PdPtGeSi [Pm]
functional: DFT-PBE
volume of the conventional unit cell (8 atoms): 128.8 Å³

Ba2ZrTaO6 [P4/mmm]
functional: DFT-PBEsol
volume of the conventional unit cell: 140.7 Å³
number of atoms in the cell: 10

hexagonal CuPd5 [P-62m]
functional: EAM (force field)
volume of the conventional unit cell (Z = 1): 86.51 Å³

trigonal Cs2GdLaS4 [P-3m1]
functional: r2SCAN+rVV10
volume of the conventional unit cell (Z = 1): 245.8 Å³